{"formula": "HHoSe", "sg": "P-6m2, no. 187", "case": "(0001) facet, half a layer of Se termination above HoH, from the bulk band edges", "xc": "r²SCAN", "remark": "4f levels left out", "CBM depth below vacuum [eV]": 4.2}
{"formula": "silver indium gallium telluride (Ag2InGaTe4)", "sg": "I-42m, no. 121", "case": "(100) facet, 12.5 Å thick film", "xc": "r²SCAN", "CBM depth below vacuum [eV]": 4.1}